Calculated properties

Ba$_{4}$TiSn$_{3}$Si$_{12}$O$_{36}$ (P312, #149) by r2SCAN → mean free path above which phonons carry half of the heat at room temperature (Boltzmann transport, r²SCAN) 20.3 nm, four-phonon scattering rate of heat-carrying phonons normalized to their total rate at room temperature (Boltzmann equation, r2SCAN functional) 9.0 %